Sr2HgP2 [I4/mmm] | PBEsol+D3 | conventional cell volume: 295.7 Å³ | number of atoms in the cell: 10
NbP2 [C2/m] | GGA-PBEsol | cell volume: 187.3 Å³ | number of formula units Z: 4
Sm3AgSiS7 [P6_3] | r²SCAN | volume of the unit cell: 515.5 Å³ | number of formula units Z: 2 | volume per atom: 21.48 Å³
Ca2TiZrO6 [P4/mmm] | GGA-PBE | volume of the conventional unit cell: 129.3 Å³ | number of formula units Z: 1
BaSr2Ca6 [P-6m2] | r²SCAN | cell volume (Z = 1): 439.0 Å³
B33 ZrNi [Cmcm] | optB86b-vdW | conventional cell volume (8 atoms): 131.5 Å³
PbCd2SnSe4 [C2] | GGA-PBEsol | unit cell volume: 793.4 Å³ | number of atoms in the cell: 32
FeSb2 [Pnnm] | MACE-MPA-0 (machine-learned potential) | conventional cell volume (Z = 2): 121.1 Å³ | volume per atom: 20.18 Å³
Cs2NaFeCl6 double perovskite [Fm-3m] | r²SCAN | conventional cell volume (Z = 4): 1113 Å³
ZrFe6SiGe5 [P-6m2] | GGA-PBEsol | unit cell volume (13 atoms): 168.0 Å³ | volume per atom: 12.92 Å³
CsAsO3 [P21/c] | r2SCAN+rVV10 | volume of the conventional unit cell (Z = 4): 393.6 Å³
BaY2TiO6 [Pc] | r²SCAN | volume of the unit cell (20 atoms): 270.6 Å³ | volume per atom: 13.53 Å³
Ca4BiTe2Br [I4/mmm] | PET-OMat-S (machine-learned potential) | unit cell volume: 524.4 Å³ | number of atoms in the cell: 16
SrLi3AuSb2 [R3m] | LDA | volume of the unit cell (hexagonal axes, Z = 3): 438.4 Å³ | volume per atom: 20.88 Å³
fluorite CdF2 [Fm-3m] | rev-vdW-DF2 | volume of the unit cell: 159.5 Å³ | number of atoms in the cell: 12
ScInGeSiO7 [P1] | LDA | cell volume V (11 atoms): 130.4 Å³
Pd5Au7 [C2/m] | r²SCAN | unit-cell volume: 394.0 Å³ | number of atoms in the cell: 24
SrAl2HfO6 [P4/mmm] | MACE-MPA-0 (machine-learned potential) | cell volume V: 102.9 Å³ | number of atoms in the cell: 10
Nb4NiSn [P4/mcc] | SevenNet-0 (machine-learned potential) | cell volume (12 atoms): 214.2 Å³
FrCoAmS3 [Cmcm] | r2SCAN+rVV10 | volume of the unit cell: 655.7 Å³ | number of atoms in the cell: 24
B2 HfNi | GGA-PBEsol | cell volume V: 31.00 Å³ | number of atoms in the cell: 2
InSbV2O8 [P2] | GGA-PBEsol | conventional cell volume: 228.9 Å³ | number of atoms in the cell: 12
cubic perovskite KMnF3 | GGA-PBEsol | volume of the unit cell (5 atoms): 73.16 Å³
BaCaZn2Ag2 [P-3m1] | GGA-PBEsol | volume of the unit cell: 146.0 Å³ | number of atoms in the cell: 6
VZrCN [I41md] | GGA-PBEsol | volume of the conventional unit cell: 168.7 Å³ | number of formula units Z: 4
AlInGa2P3As [Pm] | revPBE+D3(BJ) | volume of the conventional unit cell (8 atoms): 173.9 Å³ | volume per atom: 21.74 Å³
Ag2Hg [P6/mmm] | GGA-PBE | unit cell volume (3 atoms): 58.87 Å³ | volume per atom: 19.62 Å³
C2H4As4 [Cc] | rVV10 | cell volume: 641.8 Å³ | number of atoms in the cell: 40 | volume per atom: 16.05 Å³
TaWMo2S8 [P3m1] | rVV10 | cell volume: 227.0 Å³ | number of atoms in the cell: 12
YCoC2H [Amm2] | r²SCAN | conventional cell volume (Z = 2): 98.60 Å³ | volume per atom: 9.860 Å³
W2O5 [Cmmm] | r2SCANh | unit cell volume (14 atoms): 183.3 Å³ | volume per atom: 13.09 Å³
SnSiGeO6 [P2] | LDA | volume of the conventional unit cell (9 atoms): 152.4 Å³ | volume per atom: 16.93 Å³